First-principles data

With a learned potential, harmonic, on a structure that the potential relaxed and DFT didn't, we obtain for Ni3PdSb3 (R-3m) an upper-to-lower edge frequency ratio of the lowest phonon band gap (machine-learning potential, 1 if no gap) of 1.06, a ZPE (MLIP) of 27.9 meV per atom and a MLIP vibrational entropy S_vib at 298 K of 253.4 J/(mol K).

With r2SCAN+rVV10, we obtain for a-Sn0.52Zn0.32W0.16O1.84 (remark: a learned potential made the glass) a S_vib(300 K) of 2.55 k_B per atom and a vibrational zero-point energy of 67.7 meV per atom.

Calculations on CsYbS2 (P63/mmc) with r2SCAN+rVV10 yield an entropy of lattice vibrations at 50 K of 22.8 J/(mol K), an entropy of lattice vibrations at 100 K of 59.2 J/(mol K), an entropy of lattice vibrations at 200 K of 114.8 J/(mol K), an entropy of lattice vibrations at 298 K of 151.6 J/(mol K), an entropy of lattice vibrations at 600 K of 219.2 J/(mol K) and an entropy of lattice vibrations at 1000 K of 270.0 J/(mol K).

With DFT-r2SCAN, we obtain for Ni5RhPt6 (Immm) a hull distance of 8 meV per atom, an E_coh per atom of 5.34 eV/atom, a total DOS at the Fermi energy of 0.87 per eV per atom, an unrenormalised electronic heat capacity coefficient of 24.5 mJ/(mol K²), a density of 16.19 g/cm³ and a formation energy E_f calculated with spin–orbit coupling (SOC) of -0.104 eV/atom.

Calculations on V2CrPt9 (P4/mmm) with DFT-r2SCAN yield a hull distance of 0.0 meV per atom, an E_coh per atom of 5.80 eV/atom, a total DOS at the Fermi energy of 0.89 per eV per atom, an unrenormalised electronic heat capacity coefficient of 25.3 mJ/(mol K²), a density of 17.87 g/cm³ and a formation energy E_f calculated with spin–orbit coupling (SOC) of -0.459 eV/atom.

With r2SCAN+U, we obtain for Ni3FeSn2(PO4)6 (R3) a hull distance of 110 meV per atom, a total DOS at the Fermi energy of 0.25 per eV per atom, an unrenormalised electronic heat capacity coefficient of 21.6 mJ/(mol K²), a density of 3.98 g/cm³ and a formation energy E_f calculated with spin–orbit coupling (SOC) of -2.034 eV/atom.

With r2SCAN+rVV10, harmonic, we obtain for Rb2CuNbTe4 (Fddd) a r2SCAN first phonon gap ω_top/ω_bottom (no gap = 1) of 1.13, a DFT-r2SCAN zero point energy of 19.6 meV per atom and a vibrational entropy S_vib at 298 K (r2SCAN) of 383.2 J/(mol K).

With a learned potential, harmonic, on a structure that the potential relaxed and DFT didn't, we obtain for Cu8Sn3GeS12 (P1) an upper-to-lower edge frequency ratio of the lowest phonon band gap (machine-learning potential, 1 if no gap) of 1.34, a ZPE (MLIP) of 37.3 meV per atom and a MLIP vibrational entropy S_vib at 298 K of 775 J/(mol K).

Calculations on LaMg3Co8 (R3m) with DFT-r2SCAN yield a hull distance of 106 meV per atom, an E_coh per atom of 3.85 eV/atom, a total DOS at the Fermi energy of 0.80 per eV per atom, an unrenormalised electronic heat capacity coefficient of 22.6 mJ/(mol K²) and a density of 6.58 g/cm³.

With PBEsol+DMFT, we obtain for MoReGaC (P-3m1) (on the lattice of MoMnGaC) a γ of 6.848 mJ/(mol K²).

With DFT-r2SCAN, we obtain for FeB-type HfB (Pnma) an entropy of lattice vibrations at 50 K of 2.8 J/(mol K), an entropy of lattice vibrations at 100 K of 11.8 J/(mol K), an entropy of lattice vibrations at 200 K of 29.0 J/(mol K), an entropy of lattice vibrations at 298 K of 43.2 J/(mol K), an entropy of lattice vibrations at 600 K of 73.6 J/(mol K) and an entropy of lattice vibrations at 1000 K of 98.0 J/(mol K).

Calculations on the (110) surface plane of Zr2Ni2GeSb (I-42d) (6.3 Å thick layer) with PBEsol+DMFT yield a γ of 4.002 mJ/(mol K²).